Computed values

When LiAlTe2 (space group #164) is calculated with DFT (r2SCAN), the cell volume is 97.04 Å³, the number of atoms in the cell is 4 and the volume per atom is 24.26 Å³.

When rhombohedral CuScO2 is calculated with hybrid DFT (HSE06) (remark: doubtful: the cell isn't fully relaxed), the unit cell volume (hexagonal axes) is 156.5 Å³ and the number of atoms in the cell is 12.

We ran DFT-PBEsol on CoNiB2 (space group #31) and found that its conventional cell volume is 61.62 Å³ and its number of atoms in the cell is 8.

When PdNiSi (space group #38) is calculated with PET-OMat-S (machine-learned potential), the conventional cell volume is 233.8 Å³ and the number of formula units Z is 6.

When Ta4Ir5Bi5 (space group I-4) is calculated with hybrid DFT (HSE06), the unit cell volume (Z = 2) is 616.0 Å³.

We ran r2SCAN+rVV10 on WMoS3Se (space group P3m1) and found that its volume of the conventional unit cell is 112.1 Å³ and its number of atoms in the cell is 6.

We ran DFT-PBEsol on NaZnHF2 (space group #47) and found that its volume of the conventional unit cell is 54.96 Å³ and its number of formula units Z is 1.

We ran DFT (LDA) on Sc3Cu2Li (space group #123) and found that its cell volume is 103.2 Å³ and its number of atoms in the cell is 6.